Calculated properties

Tl2BaI4 (I4/mmm) / r2SCAN / optical dielectric constant: 5.35
K2NiF6 (Fm-3m) / r2SCAN / optical dielectric constant: 2.35
perovskite potassium copper fluoride (I4/mcm) / PBEsol+U / optical dielectric constant: 2.64 / max. Gamma-point phonon frequency (incl. LO/TO splitting): 543 cm^-1 / summed width of the hyperbolic frequency windows: 71 cm^-1 / frequency of the softest polar mode: 112 cm^-1
Ba3Ti3O6(BO3)2 (P31m) / r2SCAN / optical dielectric constant: 4.33 / minimum optical phonon frequency at q = 0: 73 cm^-1 / max. Gamma-point phonon frequency (incl. LO/TO splitting): 1375 cm^-1
monoclinic RbTaO3 (C2/m) / r2SCAN / optical dielectric constant: 3.47 / minimum optical phonon frequency at q = 0: 44 cm^-1 / max. Gamma-point phonon frequency (incl. LO/TO splitting): 881 cm^-1 / average frequency ω_avg of the polar lattice vibrations: 129 cm^-1
Hg2Sn3S8 (R-3m) / r2SCAN / optical dielectric constant: 7.80
Lu2CdS4 thiospinel / r2SCAN / optical dielectric constant: 5.69
palladium thiophosphate (P-3m1) / r2SCAN / optical dielectric constant: 6.01 / frequency of the lowest-lying optical mode: 75 cm^-1 / max. Gamma-point phonon frequency (incl. LO/TO splitting): 750 cm^-1 / highest principal index of refraction: 2.46 / average transverse effective charge of palladium: 0.15 e
Li2TiWO6 (Pnn2) / r2SCAN / optical dielectric constant: 5.04 / minimum optical phonon frequency at q = 0: -110 cm^-1 / max. Gamma-point phonon frequency (incl. LO/TO splitting): 869 cm^-1
TaO2(OCN) (P2_1) / r2SCAN / optical dielectric constant: 3.67
BaNdO(BO3) (R32) / r2SCAN / optical dielectric constant: 3.49 / minimum optical phonon frequency at q = 0: 22 cm^-1 / max. Gamma-point phonon frequency (incl. LO/TO splitting): 1364 cm^-1 / average frequency ω_avg of the polar lattice vibrations: 111 cm^-1
Li4SeBr2 (R3m) / r2SCAN / optical dielectric constant: 3.17
thallium hexafluoroaluminate (I4/mmm) / HSE06 / optical dielectric constant: 2.84 / minimum optical phonon frequency at q = 0: -100 cm^-1 / max. Gamma-point phonon frequency (incl. LO/TO splitting): 632 cm^-1
CdAlF5 (Immm) / r2SCAN / optical dielectric constant: 2.10
LuAu2ScO4 (P2/m) / r2SCAN / optical dielectric constant: 6.01 / minimum optical phonon frequency at q = 0: 37 cm^-1 / max. Gamma-point phonon frequency (incl. LO/TO splitting): 680 cm^-1
Y2AsO4(N3) (P-1) / r2SCAN / optical dielectric constant: 3.68
HgSiF6 (R-3) / r2SCAN / optical dielectric constant: 2.38 / minimum optical phonon frequency at q = 0: 112 cm^-1 / max. Gamma-point phonon frequency (incl. LO/TO splitting): 829 cm^-1
ZnV2MoO9 (P4/n) / r2SCAN / optical dielectric constant: 4.52 / frequency of the lowest-lying optical mode: 48 cm^-1 / max. Gamma-point phonon frequency (incl. LO/TO splitting): 1054 cm^-1 / highest principal index of refraction: 2.24 / maximum principal value of the vanadium Born effective charge tensor: 8.25 e
beryllium azide (P4_2/m) / r2SCAN / optical dielectric constant: 2.70
calcite-type GaBO3 (R-3c) / r2SCAN / optical dielectric constant: 3.46 / minimum optical phonon frequency at q = 0: 223 cm^-1 / max. Gamma-point phonon frequency (incl. LO/TO splitting): 1421 cm^-1
CsBiS2 (R-3m) / r2SCAN / optical dielectric constant: 7.01
BaZn2Cl6 (P2) / r2SCAN / optical dielectric constant: 2.90
KCuTe2 (P4/mbm) / r2SCAN / optical dielectric constant: 12.46
Pb3GeS4 (P2_13) / r2SCAN / optical dielectric constant: 11.02